DFT results

| crystal | space group | method | volume [Å³ per atom] |
|---|---|---|---|
| Ba3In2Al3 | P6_3/mmc, hexagonal | r2SCAN meta-GGA | 30.9 |
| zincblende SiGe | F-43m, cubic | DFT (PBEsol) | 21.2 |